Calculated properties

crystal; symmetry; functional; result
FeSbO3; C2/c; r2SCAN; cell volume (Z = 8) 609.6 Å³
W2U2C3; No. 12; r2SCAN; "cell volume 201.0 Å³; number of atoms in the cell 14; volume per atom 14.36 Å³"